Computed values

hollandite NaMn<sub>4</sub>O<sub>8</sub> / r2SCAN meta-GGA / density 4.55 g/cm³ / cohesive energy 4.87 eV/atom / states at Fermi level 0.27 per eV per atom